With r2SCAN meta-GGA, we obtain for In₂Pd₉Ti (space group P4/mmm) a mean interband ε2 from 800 to 2500 nm of 43. With r2SCAN meta-GGA, we obtain for Ru₂Y₃Si₄ (space group C2/m) a mean interband ε2 from 800 to 2500 nm of 31. With r2SCAN meta-GGA, we obtain for Pd₃RhFe₂ (space group Cmmm) a mean interband ε2 from 800 to 2500 nm of 38. Calculations on Hf3NiAu2Zn3 (space group P-62m) with r2SCAN meta-GGA yield a mean interband ε2 from 800 to 2500 nm of 32. With r2SCAN meta-GGA, we obtain for RuW₂Ta₂ (space group I4/mmm) a mean interband ε2 from 800 to 2500 nm of 40. With r2SCAN meta-GGA, we obtain for AlY₂Si₂ (space group P4/mbm) a mean interband ε2 from 800 to 2500 nm of 22. With r2SCAN meta-GGA, we obtain for InLa₂Si₂ (space group P4/mbm) a mean interband ε2 from 800 to 2500 nm of 28. Calculations on PtOs₂La₆Br₃ (space group C2/m) with r2SCAN+rVV10 yield a mean interband ε2 from 800 to 2500 nm of 12. Calculations on Sn₃Pt₁₂Ta (space group P4/mmm) with r2SCAN meta-GGA yield a mean interband ε2 from 800 to 2500 nm of 23. Calculations on NdRuSi3 (space group I4mm) with r2SCAN meta-GGA yield a mean interband ε2 from 800 to 2500 nm of 27. With r2SCAN+rVV10, we obtain for Bi₄InMg₅ (space group C2/m) a mean interband ε2 from 800 to 2500 nm of 7.8. Calculations on SnIrLa₂ (space group Cmcm) with r2SCAN meta-GGA yield a mean interband ε2 from 800 to 2500 nm of 32.